At the r2SCAN+U level, SrMnIrO6 (space group P312) shows a gap slope with pressure of -2.4 meV/GPa, a calculated gap slope with log volume of 0.24 eV, a calculated least direct gap slope with log volume of 0.11 eV, a log moment slope with log volume of 0.35 and a hydrostatic bulk modulus of 100 GPa.
According to r2SCAN+U, Li3Cr2VO6 (space group C2/m) has a hole mass (along b) of 1.9 m_e and a hole mass (along a) of 30 m_e.
According to r2SCAN+rVV10, Cu3 Na1 Te4 Ti1 (space group P4̄3m) has an energy above hull of 62 meV/atom, a cohesive energy of 3.62 eV/atom, a density of 5.33 g/cm³ and a formation energy with spin-orbit coupling of -0.452 eV/atom.
At the DFT (r2SCAN) level, Ca1 O2 Sr1(100) surface (space group I4₁/amd) (outermost layer Ca1 O2 Sr1, subsurface Ca1 O2 Sr1) shows a surface energy of 0.66 J/m².
According to r2SCAN+rVV10, C7H6N4S (space group P-1) has an electrons per atom (filled shells, S 3p) of 3.4 and a band centre from the valence band top (filled shells, S 3p) of -4.07 eV.
According to DFT (r2SCAN), Ag1 Al2 Ca1 Ga2 (space group P3̄m1) has a mean Bader charge (Ca) of 1.34 e, a mean Bader charge (Ag) of -0.61 e, a mean Bader charge (Ga) of -1.43 e and a mean Bader charge (Al) of 1.06 e.
At the r2SCAN+rVV10 level, Bi4 In3 Mg4 (space group Immm) shows a states at Fermi level with spin-orbit coupling of 0.32 per eV per atom.
At the r2SCAN+rVV10 level, Cu1 Fe1 Ni1 Te3 (space group P2₁/m) shows an electrons per atom (filled shells, Cu 3d) of 9.7, a band centre from the Fermi level (filled shells, Cu 3d) of -2.98 eV, an electrons per atom (filled shells, Ni 3d) of 8.9, a band centre from the Fermi level (filled shells, Ni 3d) of -2.20 eV, an electrons per atom (filled shells, Fe 3d) of 6.5 and a band centre from the Fermi level (filled shells, Fe 3d) of -3.52 eV.
At the DFT (r2SCAN) level, Ba1 In2 O10 Si3 (space group P2₁/m) shows an electron mass (at 5° from c) of 0.41 m_e and an electron mass (across that direction) of 0.46 m_e.
At the DFT (r2SCAN) level, F6 I1 Rb1 (space group R3̄m) (remark: doubtful) shows a mean electron mass of 4.09 electron masses.
At the DFT (r2SCAN) level, Cu1 Rh2 Zn8 (space group Immm) shows a unscreened plasma energy of free electrons of 5.32 eV, a least unscreened plasma energy over polarisations of 3.64 eV, a lowest plasmon of 13.42 eV, a plasmonic quality −ε1/ε2 at 633 nm of 0.65, a sunlight absorbed by an opaque piece of 31 % and a daylight through a 10 nm film of 29 %.
At the DFT (r2SCAN) level, the (323) surface of Ti6MnRu5 (space group Immm) (no spin) shows a surface energy of 3.05 J/m².
According to DFT (r2SCAN), C2 Mo1 Ti1 (space group R3m) has a rms displacement along one axis at 298 K (Ti) of 0.049 Å, a rms displacement along one axis at 298 K (Mo) of 0.040 Å and a rms displacement along one axis at 298 K (C) of 0.056 Å.
At the r2SCAN+SOC level, conduction-band electrons in La4 N4 O1 Sr1 (space group I4/m) (remark: The undoped crystal's own electrons and holes change the coefficient by 10 μV/K or more up to 10¹⁸ per cm³ at 600 K and up to 10¹⁹ at 900 K, and the second set's often at heavier doping and lower temperature too. Those values hang on the gap, and on giving electrons and holes the same relaxation time. r2SCAN usually makes a gap too narrow. HSE06 gives these bands a gap of 1.31 eV) shows a highest power factor over relaxation time (300 K) of 11 ×10¹⁰ W/(m K² s), a highest power factor over relaxation time (600 K) of 31 ×10¹⁰ W/(m K² s) and a highest power factor over relaxation time (900 K) of 51 ×10¹⁰ W/(m K² s).
According to DFT (r2SCAN), Al1 K6 O3 (space group P1̄) (wavelength: 633, thickness: 10) has a yellowness b* of 69, a chroma C* of 69, a share of sunlight that a flat surface absorbs of 44 %, a transmittance of daylight through a film 10 nm thick of 95 %, a width of the hyperbolic range of photon energy of 0.00 eV and a contrast of the reflectance between polarisations at 633 nm of 32 points.
At the r2SCAN+rVV10 level, C₁₃H₁₃FO₄S (space group P1̄) shows an energy of formation of -0.31 eV per atom.
According to DFT (r2SCAN), Au2 La2 Sc1 (space group P4/mbm) has a nearest neighbours (La–Au) of 3.04 Å and a nearest neighbours (Sc–Au) of 3.20 Å.
According to DFT (r2SCAN), Ni3 W1 Zn2 (space group P4/mmm) has an energy of formation of -0.15 eV per atom.
According to DFT (r2SCAN), Co2 La1 Si4 (space group Pnma) has a states at the Fermi level of 0.31 per eV per atom.
At the r2SCAN+rVV10 level, Ag2 F6 Pt1 (space group R3̄) shows a bulk over shear modulus of 6.47, a longitudinal sound speed of 2.69 km/s, a transverse sound speed of 0.96 km/s, a mean sound speed of 1.10 km/s, a Debye temperature of 137 K and a minimum lattice thermal conductivity of 0.45 W/(m K).
According to r2SCAN+rVV10, Vac_{Al} (q = 0) in Al1 Ga1 Sb2 (space group I4̄2d) (Al-rich) has a defect formation energy of 2.70 eV.
At the DFT (r2SCAN) level, Al1 Ge2 Mn1 (space group Cmcm) shows an energy of formation of 0.06 eV per atom.
At the hybrid DFT (HSE06) level, K2 Sn1 Zn1 (space group Cmcm) shows a calculated band gap of 0.59 eV.
According to DFT (r2SCAN), Ca10Sn6F (space group I-42m) has a mean interband ε2 from 800 to 2500 nm of 6.0.